DFT results

Compound & Space group & Method & Optical absorption edge at 1 μm⁻¹ (direct transitions only) [eV] & Theoretical optical absorption onset relative to E$_{g}$ [eV] & Optical absorption edge at 10 μm⁻¹ (direct transitions only) [eV] & Absorption coefficient at 589 nm from direct transitions [per μm] & Photovoltaic efficiency limit of a 0.5 μm film from direct optical transitions [%] \\
\hline
AgNb$_{2}$F$_{12}$ & P-1 & r2SCAN+rVV10 shifted to the HSE06 gap & 3.29 & 0.03 & 4.93 & 0.00 & 0.5 \\
(NH$_{4}$)$_{2}$PO$_{3}$F·H$_{2}$O & P2$_{1}$/c & r2SCAN+rVV10 shifted to the HSE06 gap & 7.56 & 0.73 & 8.73 & 0.00 & 0.0 \\
Li$_{4}$Br$_{3}$F & Pmn2$_{1}$ & r2SCAN shifted to the HSE06 gap & 6.09 & 0.12 & 6.66 & 0.00 & 0.0 \\
CeYH$_{2}$I$_{4}$ & P-6m2 & r2SCAN+rVV10 shifted to the HSE06 gap & 3.54 & 0.02 & 6.17 & 0.00 & 1.0 \\